Calculated properties

- Cd4Te3S in Pmm2: HSE06+D3 conventional cell volume 247.7 Å³, number of formula units Z 1
- Ca2ZnSi in Fm-3m: HSE06 hybrid DFT conventional cell volume 382.7 Å³, number of formula units Z 4
- FeCoNi in I4mm: DFT (PBEsol) conventional cell volume (6 atoms) 63.97 Å³
- Pd4Al3Si in R3: r2SCAN meta-GGA conventional cell volume (hexagonal axes, Z = 3) 341.3 Å³, volume per atom 14.22 Å³
- LaY3Te4 in Cmmm: r²SCAN+rVV10 conventional cell volume 481.8 Å³, number of atoms in the cell 16
- TiSi2-type titanium digermanide: MACE-MPA-0 (machine-learned potential) conventional cell volume 385.1 Å³, number of formula units Z 8
- Ta6CuGe in Pm-3: r2SCAN meta-GGA conventional cell volume 134.6 Å³, number of formula units Z 1
- kesterite copper zinc silicon selenide: HSE06 hybrid DFT conventional cell volume (Z = 2) 344.5 Å³
- Co3Ag in Pmmn: DFT (PBEsol) conventional cell volume (Z = 2) 96.44 Å³, volume per atom 12.06 Å³
- Rb3TeBr in R3c: r²SCAN+rVV10 conventional cell volume (hexagonal axes, 30 atoms) 1512 Å³, volume per atom 50.40 Å³
- Lu4HfN4 in I4/m: r2SCAN meta-GGA conventional cell volume (Z = 2) 260.7 Å³
- Be2Ge in Fm-3m: rSCAN conventional cell volume (12 atoms) 154.7 Å³
- InGa3Sb3As in P3m1: r²SCAN+rVV10 conventional cell volume 228.2 Å³, number of atoms in the cell 8, volume per atom 28.52 Å³
- Sr2NbPbO6 in P4/mmm: MACE-MPA-0 (machine-learned potential) conventional cell volume 153.9 Å³, number of atoms in the cell 10
- ordered Ga0.4In0.6N in R3m: rMS-RPBEl conventional cell volume (hexagonal axes) 427.0 Å³, number of atoms in the cell 30, volume per atom 14.23 Å³
- beryllium orthovanadate in C2: r2SCAN meta-GGA conventional cell volume (26 atoms) 268.1 Å³, volume per atom 10.31 Å³